First-principles data

According to r2SCAN+rVV10 with HSE06 band edges, Pnma Sb2S3(100) on Pm-3m PbTiO3(110) has a valence band offset (film relative to the substrate) of 1.55 eV and a conduction band offset (film relative to the substrate) of 0.626 eV.